First-principles data

formula, symmetry, method, remark, result
hexagonal xenon, P6_3/mmc, LDA, -, cell volume (2 atoms) 99.97 Å³; volume per atom 49.99 Å³
rhombohedral ScAlCl6, R3, r2SCAN+rVV10, -, volume of the conventional unit cell (hexagonal axes) 570.2 Å³; number of atoms in the cell 24
WC-type zirconium monosulfide, -, PET-OMat-S (machine-learned potential), -, unit cell volume 35.86 Å³; number of formula units Z 1
wolframite-type gallium tantalate, P2/c, r2SCAN, -, unit cell volume 127.2 Å³; number of atoms in the cell 12; volume per atom 10.60 Å³
SrCu2O2, I41/amd, r2SCAN+rVV10, -, cell volume (Z = 4) 287.6 Å³
Co11ZnO16, P-4m2, PBE+U, -, unit cell volume (Z = 1) 269.6 Å³; volume per atom 9.630 Å³
tetragonal Ca2Ti2O5, P4/mmm, PBEsol+U, -, cell volume V (9 atoms) 110.6 Å³
monoclinic Cs3Bi2NpS6, C2/m, r2SCAN+rVV10, -, unit cell volume (Z = 2) 726.2 Å³
BaTiS3, P4mm, SCAN, -, volume of the unit cell (5 atoms) 113.1 Å³
tetragonal CoCuAl3, I4mm, PET-OMat-S (machine-learned potential), doubtful: it relaxed to a cell whose proportions differ from the given one's by over 8%, unit cell volume (10 atoms) 131.7 Å³; volume per atom 13.17 Å³
trigonal ordered CdSe0.5Te0.5, P3m1, Stillinger-Weber (force field), -, conventional cell volume (4 atoms) 122.9 Å³
TaNb3N4, Pmm2, PBEsol, -, volume of the unit cell 85.67 Å³; number of formula units Z 1
trigonal Cs2LiBiBr6, P-3m1, r2SCAN+rVV10, -, volume of the unit cell 341.6 Å³; number of atoms in the cell 10
cubic Cu2SnO4, Fd-3m, PBE, -, cell volume V (Z = 8) 658.5 Å³
NaOH·3H2O, Pc, r2SCAN+rVV10, -, cell volume V (24 atoms) 178.3 Å³; volume per atom 7.430 Å³
monoclinic NaCuIn2Se2Te2, C2, r2SCAN, -, unit-cell volume (Z = 2) 485.4 Å³; volume per atom 30.34 Å³